DFT results

We ran r²SCAN+U on monoclinic MnH2P2O7 (space group C2/c) and found that its distance to the convex hull is 0.0 meV per atom and its mass density is 2.96 g cm⁻³.
When the tetragonal AlGaAs2(112) [zincblende (110)]/rock-salt NaI(110) heterojunction is calculated with r²SCAN+rVV10 with HSE06 band edges, the VBO (film − the substrate) is 1.82 eV and the CBO (film − the substrate) is -0.90 eV.
When a gallium-for-germanium substitution in orthorhombic Ag2GeSiTe4 (space group Fmm2) (1/4 substitution) is calculated with PBEsol, the DOS within ~0.4 eV of E_F is 0.228 states/eV per atom.
When antisite copper on the germanium sublattice in wurtzite-stannite Cu2CdGeSe4 (defect formation energy minimized over growth conditions) is calculated with r²SCAN with HSE06 band edges (remark: further charges may be stable), the defect formation energy at the valence band maximum (q = +1) is 1.87 eV, the defect formation energy at the valence band maximum (q = -2) is 2.91 eV and the defect formation energy at the valence band maximum (q = -3) is 4.45 eV.
When Pb4SnSe4Te (space group Cm) is calculated with PBEsol (remark: doubtful: it relaxed to a cell whose proportions differ from the given one's by over 8%), the E_form is -0.5 eV/atom.
When rhombohedral Ga7P2As2Sb3 (space group R3m) is calculated with r2SCAN, the unit cell dimension a is 4.109 angstrom, the unit-cell parameter c is 70.56 angstrom, the mass density is 5.144 g cm⁻³ and the mean nearest-neighbour distance is 2.464 angstrom.
We ran r2SCAN on the (100) surface plane of tetragonal Nb2GeSiSb2 (space group P-4m2) (terminated by NbGeSb over NbSiSb) and found that its electron work function is 4.3 eV.
We ran vdW-DF-cx on tetragonal MnPt9Au2 (space group P4/mmm) and found that its DOS within ~0.4 eV of E_F is 0.957 states/eV per atom, its spin polarisation near the Fermi level is 7.86 % and its maximum site-projected spin moment is 3.772 μ_B.
When orthorhombic MoCr2Si (space group Ama2) is calculated with r2SCAN, the total magnetic moment per atom is 0.0 μ_B/atom.
When orthorhombic WO3 (space group Pna21) is calculated with r²SCAN+U, the mass density is 6.37 g cm⁻³ and the formation energy with respect to competing phases is 10 meV per atom. Experimentally, WO3 (P21/c) has a density of 7.16 g/cm³.
When trigonal LiRaFeF6 (space group P312) is calculated with HSE06, the computed direct band gap is 5.37 eV and the computed band-gap energy (incl. SOC) is 5.29 eV.
When monoclinic Gd3CsNa2S6 (space group C2/m) is calculated with PBEsol, the m_h* (harmonic average over directions) is 0.488 m0, the polycrystalline shear modulus in the Voigt-Reuss-Hill approximation is 23.49 GPa, the VRH-averaged elastic modulus E is 59.89 GPa, the maximum site-projected spin moment is 6.919 μ_B, the ν_VRH is 0.275 and the v_L (polycrystal) is 4.066 km/s.
When monoclinic BiRuTe (space group P21/c) is calculated with r2SCAN, the second-order elastic constant C46 is -20.1 GPa.
When tetragonal Li2LaY2Ga (space group P4/mmm) is calculated with r2SCAN (remark: the magnetic order is undecided), the total magnetic moment per atom is 0.1 μ_B/atom.
When triclinic RbNa2MnI6 (space group P1) is calculated with r²SCAN+U+rVV10, the minimum manganese–iodine bond distance d_min is 2.73 angstrom, the minimum sodium–iodine bond distance d_min is 3.02 angstrom and the minimum rubidium–iodine bond distance d_min is 3.61 angstrom.
We ran HSE06 on orthorhombic ScPtAuCu (space group Pmmm) and found that its computed band gap E_g is 0.0 eV.
We ran r²SCAN+rVV10 with HSE06 band edges on Zn on Ga's site in AgMg2GaTe4 (space group I-42m) (in the growth that favours it most) and found that its ΔH_f (E_F = E_VBM + E_g/2) is 0.16 eV.
We ran r2SCAN on orthorhombic UFe2Al10 (space group Cmcm) and found that its total magnetic moment per atom is 0.0 μ_B/atom.
When the (112) surface of Al2S3 (space group I41/amd) (ending in half a plane of AlS2 over AlS2 and S, from the bulk band edges) is calculated with HSE06, the surface ionization energy is 6.9 eV.
We ran r2SCAN on TiMo2Sn (space group Ama2) and found that its incompressibility is 194 GPa.
We ran r2SCAN on rhombohedral NaFeO3 (space group R-3) and found that its lowest ω_opt(Γ) (< 0 if imaginary) is 191.9 cm⁻¹.
We ran r²SCAN+SOC on hexagonal Cs2ReH9 (space group P-62m) and found that its spin splitting ΔE_VB is 12 meV, its spin-splitting parameter α of the valence band is 0.12 eV Å and its SOC-induced conduction-band spin splitting is 0.00 meV.
When trigonal Y2PCl2 (space group P-3m1) is calculated with r²SCAN+rVV10, the plasma energy is 3.53 eV, the rms electron group velocity at E_F is 6.88 ×10⁵ m/s, the interconnect figure of merit ρλ is 27.6 ×10⁻¹⁶ Ω m², the smallest principal plasma frequency is 0.54 eV, the max. plasma freq. is 4.30 eV and the ρ × λ (best axis) is 18.5 ×10⁻¹⁶ Ω m².
We ran r2SCAN on BaCeNiS3 (space group Cmcm) and found that its distance to the convex hull is 20 meV per atom, its E_coh per atom is 5.16 eV/atom and its mass density is 5.13 g cm⁻³.
We ran r²SCAN+SOC on orthorhombic BeGeAsP (space group I212121) (remark: The undoped crystal's own electrons and holes change the coefficient by 10 μV/K or more up to 10¹⁸ per cm³ at 900 K, and the second set's often at heavier doping and lower temperature too. Those values hang on the gap, and on giving electrons and holes the same relaxation time. r2SCAN usually makes a gap too narrow. HSE06 gives these bands a gap of 1.32 eV) and found that its σ_a/τ (undoped, 600 K) is 0.00071 ×10¹⁸ per Ω m s, its σ_a/τ (undoped, 900 K) is 0.029 ×10¹⁸ per Ω m s, its b-axis electrical conductivity per relaxation time σ/τ of the undoped material at 600 K is 0.00070 ×10¹⁸ per Ω m s, its b-axis electrical conductivity per relaxation time σ/τ of the undoped material at 900 K is 0.028 ×10¹⁸ per Ω m s, its intrinsic σ/τ along c at 600 K is 0.00047 ×10¹⁸ per Ω m s and its intrinsic σ/τ along c at 900 K is 0.020 ×10¹⁸ per Ω m s.
We ran r2SCAN on tetragonal Nb2Co2GaSb (space group I-42d) and found that its highest phonon frequency ω_max is 329 cm⁻¹, its highest long-wavelength LO phonon frequency ω_LO is 329 cm⁻¹, its average phonon frequency is 204 cm⁻¹, its Debye temperature Θ_D based on the mean phonon frequency ⟨ω⟩ is 391 K, its width of the largest phonon bandgap is 0 cm⁻¹ and its zero-point energy is 37.9 meV per atom.
When monoclinic CsVP2O7 (space group P21/c) is calculated with r²SCAN+U, the rate of change of the band gap with pressure is 8.0 meV/GPa, the computed band-gap deformation potential dE_g/d ln V is -0.50 eV, the computed change in the smallest direct energy gap per unit volumetric strain is -0.37 eV, the d ln μ/d ln V of the magnetic moment μ is 0.04 and the B is 62.9 GPa.
When monoclinic Cs4LaI7 (space group C2/m) is calculated with r²SCAN+rVV10, the mean atoms-in-molecules (AIM) charge on Cs is 0.83 e, the mean atoms-in-molecules (AIM) charge on La is 1.86 e and the mean atoms-in-molecules (AIM) charge on I is -0.74 e.
When orthorhombic Bi2ZnB2O7 (space group Pba2) is calculated with HSE06, corrected for spin-orbit coupling, the computed direct band gap is 3.70 eV.
When monoclinic CuCdGaS3 (space group Cm) (-3% (001) biaxial strain) is calculated with PBEsol, the computed smallest valence-to-conduction band gap at the same k-point is 0.281 eV.
We ran r2SCAN on orthorhombic TiTaCr (space group Imma) and found that its Ti 3d contribution to N(E_F) in states per eV per Ti atom is 1.42, its Ta 5d contribution to N(E_F) in states per eV per Ta atom is 0.68 and its Cr 3d contribution to N(E_F) in states per eV per Cr atom is 1.10.
We ran PET-OMat-S (machine-learned potential) on orthorhombic Cd3SSeTe (space group Imm2) and found that its volume per atom is 31 Å3/atom.